Computed values

formula; space group; functional; DOS at the Fermi level [per eV per atom]
CoLa7Pt4; Cm; DFT (r2SCAN); 0.71